Q: What does r²SCAN+U give for Ce2Br5F2 in Cmmm?
A: The net moment per formula unit is 1.00 μB.